Simulation summary

[r2SCAN+rVV10] Bi2Cu2InO4S2 (I4/mmm): number of electrons in occupied 5s states per In atom = 0.6, barycentre of the filled part of the In 5s band referenced to the Fermi energy = -6.11 eV, number of electrons in occupied 5p states per In atom = 0.7, barycentre of the filled part of the In 5p band referenced to the Fermi energy = -4.54 eV, number of electrons in occupied 2p states per O atom = 4.9, barycentre of the filled part of the O 2p band referenced to the Fermi energy = -3.64 eV
[r²SCAN] Ca2Pd2Sn (Immm): Pd quadrupolar coupling magnitude = 154 MHz, Pd NQR frequency ν_NQR (highest line) = 43.6 MHz, principal component of the electric field gradient at the tin site = 2.40 ×10²¹ V/m², ηQ(Sn) = 0.73
[r²SCAN] Bi3RhO7 (C2221), (1 1 0)-oriented surface, terminated by 3 O, with Bi2Rh2 beneath: E_vac − EF = 4.25 eV
[r2SCAN shifted to the HSE06 gap] Fr3Rb2IO6 (C2/m): refractive index at 589 nm nearly normal to the bc plane = 1.83, index of refraction for b-polarized light (589 nm) = 1.85, index of refraction at 589 nm for light polarized 5° from the c-axis = 1.86
[r²SCAN] TiNb2C3 (C2/m): Ti 3d partial density of states at the Fermi level per eV per Ti atom = 0.39, Nb 4d partial density of states at the Fermi level per eV per Nb atom = 0.46, C 2p partial density of states at the Fermi level per eV per C atom = 0.16
[vdW-DF3-opt1] Zr4TaWAu2 (P4/mmm), 1 + 1 superlattice: theoretical band gap = 0.00 eV
[r²SCAN] Zr2Be17 (R-3m): shear elastic modulus = 151 GPa, tensile modulus = 327 GPa [measured: Young's modulus 310 GPa (266 K)]
[PET-OMat-S (machine-learned potential)] Sc3GaN4 (Pmmm), +1.6% biaxial strain in the (010) plane: atomic volume = 11.4 Å^3/atom
[r²SCAN] Ba7Cl2F12 (P-6) (remark: without LO-TO splitting): maximum zone-center phonon frequency (no LO-TO splitting) = 340 1/cm
[HSE] Pb5HgSe3Te3 (P3m1): atomic volume = 31.1 Å^3/atom
[r2SCAN with HSE06 band edges] Cs3ZnH5 (I4/mcm), substitutional copper on the zinc site (Cu_Zn), equilibrated with the crystal's decomposition phases: formation energy at the VBM for charge state +2 = 0.88 eV, formation energy at the VBM for charge state +1 = 0.10 eV, formation energy at the VBM for charge state 0 = 1.48 eV, formation energy at the VBM for charge state -1 = 2.94 eV
[BEEF-vdW] Sn14SiC (I-42m): N(E) within ~0.4 eV of EF = 0.192 states/eV per atom